DFT results

Formula	Symmetry	Theory	Cr orbital moment for magnetization along the c axis [μB]	μ_orb of Cr (spins ∥ b) [μB]
CrFe5Pt6	Cmmm	r2SCAN with spin–orbit coupling	0.014	0.034